Simulation summary

tetragonal Ca2CuZn7 (P-4m2, No. 115); DFT-r2SCAN; unit-cell volume: 181.7 Å³; number of atoms in the cell: 10
hexagonal CoMoP2 (P6_3/mmc, No. 194); DFT-PBEsol; unit-cell volume: 102.4 Å³; number of atoms in the cell: 8; volume per atom: 12.80 Å³
NbVTe4 (P2/m); r2SCAN+rVV10; unit-cell volume (Z = 2): 328.0 Å³
ScCu4Cd (F-43m); DFT-r2SCAN; unit-cell volume (24 atoms): 341.9 Å³
hexagonal LiLaAsH (P-6m2, No. 187); DFT-PBE; unit-cell volume (4 atoms): 67.28 Å³
orthorhombic Cs2MgTe2 (Ibam, No. 72); r2SCAN+rVV10; unit-cell volume (Z = 4): 884.4 Å³; volume per atom: 44.22 Å³
orthorhombic Ba6Zn2AgIn3 (Immm, No. 71); PET-OMat-S (machine-learned potential); unit-cell volume (Z = 2): 889.7 Å³; volume per atom: 37.07 Å³
LaLuO3 (P3m1); SevenNet-l3i5 (machine-learned potential); unit-cell volume: 73.70 Å³; number of atoms in the cell: 5